{"formula": "GeC", "sg": "R-3m", "case": "+3% uniaxial strain along [1-100]", "xc": "PBEsol", "c [Å]": 16.36, "volumetric mass density [g/cm3]": 5.571, "⟨dNN⟩ [Å]": 1.784, "shortest Ge nearest-neighbour distance [Å]": 2.012, "longest Ge–X distance (X = first-shell neighbor) [Å]": 2.038, "average strain perpendicular to the loading direction [%]": -0.374}
{"formula": "BaFeCoAs2", "sg": "I-4m2", "case": "+1.2% biaxial strain in the (100) plane", "xc": "PBE", "c [Å]": 13.06, "volumetric mass density [g/cm3]": 6.614, "⟨dNN⟩ [Å]": 2.544, "shortest As nearest-neighbour distance [Å]": 2.322, "longest As–X distance (X = first-shell neighbor) [Å]": 2.339, "lattice strain perpendicular to the (100) planes [%]": -0.700}